Computed values

r²SCAN+rVV10 gives PdSeCl (P-1) a net spin moment of 0.00 μB per atom. rev-vdW-DF2 predicts that AuTa2S6 (C2/m) has a net spin moment of 0.00 μB per atom. r²SCAN+rVV10 predicts that Mg2SiSe4 (Pnma) has a net spin moment of 0.00 μB per atom. rev-vdW-DF2 gives TlInSe2 (Cmc21) a net spin moment of 0.00 μB per atom. r²SCAN+rVV10 predicts that Li2CaHg (Fm-3m) has a net spin moment of 0.00 μB per atom. r²SCANh predicts that KCaSb (Pnma) has a net spin moment of 0.00 μB per atom. r²SCAN+U gives GaCrWO6 (P-421m) (remark: the magnetic order is undecided) a net spin moment of 0.33 μB per atom. r²SCAN gives LaPd3Pb2 (P6/mmm) a net spin moment of 0.00 μB per atom. r²SCAN gives PrNiO3 perovskite (Pnma) (remark: 4f moments left out) a net spin moment of 0.20 μB per atom. GGA-PBE gives Ba2LaSc3O8 (P4mm) a net spin moment of 0.00 μB per atom. GGA-PBE gives Hf5CuAu4 (P4/n) a net spin moment of 0.00 μB per atom. GGA-PBEsol gives TiVCN (P3m1) a net spin moment of 0.14 μB per atom. r²SCAN predicts that Cs2Sn2Se2S3 (P-43m) has a net spin moment of 0.00 μB per atom. r²SCAN predicts that Sr2ZnWO6 (P21/c) has a net spin moment of 0.00 μB per atom. r²SCAN+D4 gives LiH2PO4·H2O (C2) a net spin moment of 0.00 μB per atom. r²SCAN+rVV10 predicts that TlCu2PtO4 (I4/mmm) has a net spin moment of 0.00 μB per atom. r²SCAN gives Th2AsON (Pmmn) a net spin moment of 0.00 μB per atom. r²SCAN gives Ba2AgTaO6 (I4/mmm) a net spin moment of 0.00 μB per atom. r²SCAN+rVV10 gives Ba2CaLaSb3 (Cc) a net spin moment of 0.00 μB per atom. r²SCAN predicts that Li2Ti2O5 (P2/m) has a net spin moment of 0.00 μB per atom. r²SCAN gives LiZnPO4 (Pna21) a net spin moment of 0.00 μB per atom. r²SCAN gives CoRuP (P-62m) a net spin moment of 0.51 μB per atom. GGA-PBEsol predicts that LaNiPdAl5 (Imm2) has a net spin moment of 0.00 μB per atom. r²SCAN predicts that K2NaVO4 (P21/m) has a net spin moment of 0.00 μB per atom.